r2SCAN gives Co2Pr2Si2I (P-4m2) a conventional cell volume (7 atoms) of 161.8 Å³.
r2SCAN+rVV10 predicts that Eu3Sb4S9 (Pnma) has a cell volume of 1534 Å³ and a number of atoms in the cell of 64.
PBEsol gives PdCd3 (Pm-3m) a volume of the unit cell (4 atoms) of 72.28 Å³ and a volume per atom of 18.07 Å³.
r2SCAN+rVV10 gives ZnNb4S8 (F-43m) a cell volume of 997.4 Å³ and a number of atoms in the cell of 52.